Simulation summary

formula; symmetry; system; method; remark; result
Cu4LaNi2; I4/mmm; -; r2SCAN meta-GGA; -; "spectral width of the hyperbolic regime 0.00 eV; mean ε2 over 800–2500 nm (interband only, no Drude term) 48"
O2PdRh delafossite (0001) surface; -; terminated by Pd over O and, on the other side, terminated by O over Rh; r2SCAN meta-GGA; -; "average surface energy 1.78 J/m2; isotropic part of the mean tensile surface stress 0.9 N/m"
CoPd5; P-62m; -; r2SCAN meta-GGA; -; "shortest Pd–Pd distance 2.67 Å; d_NN(Co–Pd) 2.72 Å"
MgO5Te2 (110) surface; Pbcn; terminated by O over Mg, from the bulk band edges; r2SCAN meta-GGA; -; surface electron affinity (EA) 3.36 eV
Pd5SbSc; P4/mmm; -; DFT (PBEsol); -; formation enthalpy -0.70 eV/atom
FeKRhSe3; P-1; -; r2SCAN meta-GGA; -; "electron m* at 3° relative to [1−1−1] 0.85 m₀; effective electron mass at 24° to the a* axis 1.8 m₀; electron m* at 9° relative to [01−1] 26 m₀"
La21Mn8Sn7C12; Fm-3m; (110) surface, ending in 2 Sn over 2 La and 5 La; r2SCAN meta-GGA; -; outward relaxation of surface Sn atoms relative to the slab center -0.38 Å
GeMoSi2Ti4; Imm2; under biaxial strain of +2.4% in the (001) plane, other dimensions fixed; HISS; -; calculated E_gap 0.00 eV
CaHf4O12Sr3; Pm; -; r2SCAN meta-GGA; without LO-TO splitting; highest phonon wavenumber at q = 0 (without LO–TO splitting) 808 cm-1
Cl14HfNa; P1; -; r2SCAN+rVV10; -; atomic volume 28.8 Å^3/atom
Li2SiSrTe4; I-42m; -; HSE06 hybrid DFT; -; calculated E_g^dir 1.26 eV
LaIrGeP; P4/nmm; -; r2SCAN meta-GGA; -; "principal EFG component V_zz at the La site 4.91 ×10²¹ V/m²; EFG asymmetry parameter η at the La site 0.00; absolute value of eQV_zz/h at the lanthanum nucleus 24.5 MHz; highest La NQR frequency 5.24 MHz; principal EFG component V_zz at the Ge site 2.23 ×10²¹ V/m²; EFG asymmetry parameter η at the Ge site 0.00"